Q: What does r2SCAN, harmonic give for tetragonal Co₂Si₂U (space group I4/mmm)?
A: The lowest optical phonon frequency ω_opt(Γ) in r2SCAN (< 0 if imaginary) is 134 cm^-1, the highest q = 0 phonon frequency from the analytic part of the r2SCAN dynamical matrix is 420 cm^-1, the lowest phonon frequency at cell-doubling wave vectors from r2SCAN (negative values denote imaginary modes) is 86 cm^-1, the softest unstable phonon frequency calculated with the r2SCAN functional (negative, or 0 if there is none) is 0 cm^-1, the upper limit of the r2SCAN phonon spectrum is 420 cm^-1 and the average phonon frequency (r2SCAN) is 239 cm^-1.